Simulation summary

| crystal | space group | method | remark | result |
|---|---|---|---|---|
| osmium sesquisilicide (Os2Si3) | Pbcn, #60 | r2SCAN meta-GGA | - | net magnetic moment per formula unit 0.00 μB |
| PdNi3 | C2/m | DFT (PBEsol) | - | total spin moment 2.33 μB/formula unit |
| Li3Mn2SnP | P4mm | r2SCAN meta-GGA | - | magnetic moment 0.00 μB/formula unit |
| NiCrO(AsO4) | C2/c | r2SCAN meta-GGA | - | total spin moment per formula unit 1.00 μB |
| Mn2Ge (manganese germanide) | I4/mmm, #139 | DFT (PBEsol) | - | net magnetic moment per formula unit 3.79 μB |
| Fe-Ga compound Fe8Ga | I4/mmm, #139 | r2SCAN+rVV10 | - | total spin moment 20.82 μB per formula unit |
| Li2PdO2 (lithium palladium oxide) | Immm, #71 | HSE06 hybrid DFT | - | total spin moment 0.00 μB per formula unit |
| Sr3VO4 (strontium vanadium oxide) | Pm-3m, #221 | HSE06 hybrid DFT | - | magnetic moment 0.00 μB per formula unit |
| CeNiIr4 | R3m | r2SCAN meta-GGA | - | total spin moment per formula unit 0.00 μB |
| lithium disulfide (Li2S2) | I4/mcm, #140 | r2SCANh | - | total spin moment per formula unit 0.00 μB |
| Sr2Pa3Hf5N10 | C2/m | r2SCAN meta-GGA | - | net moment per formula unit 0.00 μB |
| Fe3ZnC (iron zinc carbide) | R-3m, #166 | r2SCAN meta-GGA | - | magnetic moment 0.00 μB/formula unit |
| K5Ti2F12 | P1 | r2SCAN+U | - | total spin moment 1.00 μB/formula unit |
| Ni3AlSn | P-3m1 | r2SCAN meta-GGA | - | magnetic moment per formula unit 0.00 μB |
| Al3CrO6 (aluminum chromium oxide) | R32, #155 | DFT (PBE) | - | magnetic moment 0.00 μB/formula unit |
| zirconium nitride iodide (ZrNI) | R-3m, #166 | r2SCAN+rVV10 | - | total magnetic moment 0.00 μB/formula unit |
| Li5Nb3O6F3 | P-62m, #189 | r2SCAN meta-GGA | - | net magnetic moment 0.00 μB per formula unit |
| MnFe8Ru3Pd4 | P4mm | PBEsol+SOC | doubtful; another spin order may be lower | total spin moment per formula unit 14.47 μB |
| manganese selenide (MnSe) | P-3m1, #164 | LDA (VWN) | - | total magnetic moment 0.00 μB per formula unit |
| Dy6MoO12 (dysprosium molybdenum oxide) | R-3, #148 | r2SCAN meta-GGA | 4f moments left out | total magnetic moment per formula unit 0.00 μB |
| KSc3Se4 | P63/mmc | r2SCAN+rVV10 | - | total spin moment 0.00 μB per formula unit |
| half-Heusler LiAlSi | - | r2SCAN meta-GGA | - | net moment 0.00 μB per formula unit |
| cadmium diarsenide (CdAs2) | P63/mmc, #194 | optB86b-vdW | - | magnetic moment 0.00 μB per formula unit |
| Ca3InO4 (calcium indium oxide) | Fm-3m, #225 | r2SCAN meta-GGA | - | magnetic moment per formula unit 0.00 μB |
| tungsten difluoride dioxide (WO2F2) | Cmcm, #63 | DFT-LDA | - | magnetic moment per formula unit 0.00 μB |
| Cu2C3S3 | P-1, #2 | r2SCAN meta-GGA | - | magnetic moment 0.00 μB/formula unit |
| MgZnSi (magnesium zinc silicide) | F-43m, #216 | HSE06 hybrid DFT | - | magnetic moment 0.00 μB per formula unit |
| YNiBO4 | P-3m1 | r2SCAN+U | - | net magnetic moment 0.00 μB/formula unit |
| MgPdSi (magnesium palladium silicide) | P-62m, #189 | r2SCAN meta-GGA | - | magnetic moment 0.00 μB per formula unit |
| MgCuAs (magnesium copper arsenide) | Pnma, #62 | r2SCAN+rVV10 | - | net magnetic moment per formula unit 0.00 μB |
| GdNi14O16 (gadolinium nickel oxide) | P4/mmm, #123 | r2SCAN+U | - | total spin moment per formula unit 6.00 μB |
| K2Co2PdSe4 | Fmmm | r2SCAN meta-GGA | - | magnetic moment 0.00 μB per formula unit |